DFT-r2SCAN predicts that Be5CO5 in Imm2, no. 44 has a total spin moment of 0.00 μB per formula unit.
DFT-r2SCAN predicts that FeF2 in C2/m, no. 12 (remark: not the ground state) has a total spin moment of 4.00 μB per formula unit.
DFT-PBEsol predicts that Co3AuNi4 in Cm (remark: another spin order may be lower) has a total spin moment of 7.65 μB per formula unit.
r2SCAN+rVV10 gives Cd2SbAs2I in C2/c, no. 15 a total spin moment of 0.00 μB per formula unit.
optB88-vdW predicts that LiCrS2 in C2/m, no. 12 has a total spin moment of 0.00 μB per formula unit.
r2SCAN+rVV10 gives LuCo3NiB in P6/mmm, no. 191 (remark: the magnetic order is undecided) a total spin moment of 3.26 μB per formula unit.
DFT-r2SCAN predicts that NaCuO2 in Cmcm, no. 63 has a total spin moment of 0.00 μB per formula unit.
r2SCAN+U+rVV10 predicts that NaTiCl3 in Pnma, no. 62 has a total spin moment of 2.0 μB per formula unit.
DFT-PBEsol predicts that VTi3 in Fm-3m, no. 225 (remark: doubtful) has a total spin moment of 0.21 μB per formula unit.
DFT-PBEsol predicts that U2PdC2 in I4/mmm, no. 139 has a total spin moment of 2.52 μB per formula unit.
DFT-r2SCAN gives BiScSn6O16 in C2/m, no. 12 a total spin moment of 0.00 μB per formula unit.
DFT-r2SCAN predicts that V2Ni8Rh in C2/m, no. 12 has a total spin moment of 2.72 μB per formula unit.